SevenNet-0 (machine-learned potential) run on La4Y4Sn3GeO2 (space group Amm2, no. 38) finished: volume of the conventional unit cell = 749.9 Å³, number of atoms in the cell = 28
GGA-PBEsol run on CaZr2Ir2 (space group Fmmm, no. 69) finished: volume of the conventional unit cell = 438.8 Å³, number of atoms in the cell = 20
HSE06 hybrid DFT run on CdAl2B6 (space group P6/mmm, no. 191) finished: volume of the conventional unit cell (Z = 1) = 83.99 Å³, volume per atom = 9.332 Å³
r2SCAN meta-GGA run on CaRh3GaGe (space group P-6m2, no. 187) finished: volume of the conventional unit cell (6 atoms) = 102.5 Å³
GGA-PBEsol run on V6Pd2CuAu (space group Amm2) finished: volume of the conventional unit cell = 271.0 Å³, number of formula units Z = 2, volume per atom = 13.55 Å³
EAM (force field) run on Ti3Cu4 (space group I4/mmm, no. 139) finished: volume of the conventional unit cell (14 atoms) = 202.1 Å³, volume per atom = 14.44 Å³
r2SCAN meta-GGA run on Sr4Zn2SbP3 (space group Cm, no. 8) finished: volume of the conventional unit cell = 537.2 Å³, number of atoms in the cell = 20
GGA-PBEsol run on B2 NiAl (space group Pm-3m) finished: volume of the conventional unit cell = 23.47 Å³, number of formula units Z = 1
RPBE run on B27 TiSi finished: volume of the conventional unit cell = 121.6 Å³, number of formula units Z = 4
r2SCAN meta-GGA run on Zn2NI (space group Pnma, no. 62) finished: volume of the conventional unit cell = 316.8 Å³, number of formula units Z = 4
r2SCAN meta-GGA run on KCrMoF6 (space group I-4m2, no. 119) finished: volume of the conventional unit cell (18 atoms) = 283.9 Å³
GGA-PBEsol run on LiMgCl2Br (space group P2_1/m, no. 11) finished: volume of the conventional unit cell (10 atoms) = 220.1 Å³
SevenNet-0 (machine-learned potential) run on CrFePtNi (space group Pmm2) finished: volume of the conventional unit cell = 50.27 Å³, number of atoms in the cell = 4
r²SCAN+rVV10 run on Ho5Sb3 (space group P63/mcm) finished: volume of the conventional unit cell (Z = 2) = 422.6 Å³
PET-OMat-S (machine-learned potential) run on In2GaP3 (space group I-4m2, no. 119) finished: volume of the conventional unit cell = 293.9 Å³, number of formula units Z = 2, volume per atom = 24.49 Å³
MACE-MPA-0 (machine-learned potential) run on Cu3Si (space group I4/mmm, no. 139) finished: volume of the conventional unit cell = 96.05 Å³, number of formula units Z = 2, volume per atom = 12.01 Å³
PET-OMAD-S (machine-learned potential) run on Si2GeSn (space group Cm, no. 8) finished: volume of the conventional unit cell = 152.5 Å³, number of atoms in the cell = 8
r2SCAN meta-GGA run on Li2MgZnAs2 (space group P-4m2, no. 115) finished: volume of the conventional unit cell = 110.2 Å³, number of atoms in the cell = 6
r2SCAN meta-GGA run on Zr3AlCN (space group P-3m1) finished: volume of the conventional unit cell (Z = 2) = 185.5 Å³
MACE-MPA-0+D3(BJ) (machine-learned potential) run on Ge2N2O (space group Cmc2_1, no. 36) finished: volume of the conventional unit cell = 275.5 Å³, number of formula units Z = 4
r2SCAN meta-GGA run on Ca9As2Se6 (space group P-31m, no. 162) finished: volume of the conventional unit cell (Z = 1) = 481.6 Å³
GGA-PBEsol run on LiAg3 (space group Pm-3m, no. 221) finished: volume of the conventional unit cell (4 atoms) = 63.94 Å³, volume per atom = 15.99 Å³
r²SCAN+D4 run on GeTe (space group Pnma) finished: volume of the conventional unit cell (Z = 4) = 229.6 Å³
r2SCAN meta-GGA run on LaMg2GeSi (space group I4mm, no. 107) finished: volume of the conventional unit cell (Z = 2) = 219.9 Å³, volume per atom = 21.99 Å³